{"compound": "tetragonal RuPdAl2", "space_group": "P4/mmm", "method": "r2SCAN", "EFG asymmetry parameter η at the Al site": 0.56, "unsigned quadrupole coupling constant (QCC) of Al [MHz]": 4.87, "highest Al NQR frequency [MHz]": 1.38}
{"compound": "monoclinic Na2CeYTe4", "space_group": "P2/m", "method": "r²SCAN+rVV10", "electric field gradient V_zz at Y [×10²¹ V/m²]": -0.37, "EFG asymmetry parameter η at the Y site": 0.94}
{"compound": "hexagonal KSnAs", "space_group": "P63mc", "method": "r2SCAN", "mass per unit volume [g/cm^3]": 4.07, "signed distance to the hull of all other phases (positive above) [meV per atom]": -38, "E_coh [eV per atom]": 2.83}
{"compound": "monoclinic Sn2As3P", "space_group": "Cm", "method": "HSE06", "calculated smallest valence-to-conduction band separation at the same k-point [eV]": 1.80, "mass per unit volume [g/cm^3]": 4.92}